TbLiCs2F6 in Fm-3m | DFT-r2SCAN | volume: 17.1 Å³ per atom
MoCu2Se4 in I-42m | an independent-particle absorption spectrum (r²SCAN+rVV10, shifted to HSE06's gap) | limiting solar efficiency of a film 100 nm thick: 16.5 % | birefringence at 589 nm: 0.149 | refractive index at 589 nm: 4.21 | calculated height of the onset of absorption above the band gap: 0.29 eV
CsBSe2 in C2/c | r²SCAN+rVV10 | energy of formation: -0.79 eV per atom
Ti2NiRh in P4/mmm | MACE-MPA-0 (machine-learned potential) | energy of formation: -0.56 eV per atom
(10-10) TaVC2 surface in R-3m, thickness t = 4.4 Å | DFT (LDA) | work function: 4.36 eV
AlNaS2 in C2/c | DFT-r2SCAN | electronic permittivity: 3.90
AgAl3 in P4/mmm | DFT-PBEsol | density: 4.822 g/cm³ | mean distance to the nearest neighbour: 2.818 Å | lattice constant a: 2.857 Å | lattice constant c: 7.963 Å | mean distance from the Al site to its 12 nearest neighbours: 2.851 Å
(100) ZrNa4CO6 surface in C2, thickness t = 14.0 Å | PBE0@PBE | surface electron affinity: 0.99 eV